compound, space group, theory, per-atom electron population of the occupied Ge(4p) states, mean energy of the filled germanium 4p states measured from the Fermi level [eV], per-atom electron population of the occupied C(2p) states, mean energy of the filled carbon 2p states measured from the Fermi level [eV]
Ti4AlGeC2, "P-6m2, no. 187", r2SCAN, 2.9, -3.26, 3.4, -3.56